{"formula": "altaite (lead monotelluride)", "case": "N at the Te position (NTe), in the growth that favours it most", "xc": "r²SCAN+rVV10 with HSE06 band edges", "formation energy with Fermi level at valence band top (charge +1) [eV]": 4.20, "formation energy with Fermi level at valence band top (charge 0) [eV]": 3.87, "formation energy with Fermi level at valence band top (charge -1) [eV]": 3.87}
{"formula": "La3SbI3", "sg": "I4132, cubic", "xc": "r²SCAN+rVV10", "shear modulus [GPa]": 14.9, "Young's modulus [GPa]": 38.9, "Poisson ratio": 0.30, "density [g/cm³]": 5.76, "hydrostatic bulk modulus [GPa]": 32.4, "universal anisotropy index": 3.8}
{"formula": "aluminium antimonide", "xc": "r²SCAN", "lattice thermal conductivity in its best direction at 300 K by the Boltzmann equation in r2SCAN [W/(m K)]": 61.35}
{"formula": "Y4PS2", "sg": "C2/m, monoclinic", "xc": "r²SCAN", "states at the Fermi level per eV per atom of its element (Y 4d)": 0.63, "states at the Fermi level per eV per atom of its element (P 3p)": 0.10, "states at the Fermi level per eV per atom of its element (S 3p)": 0.050}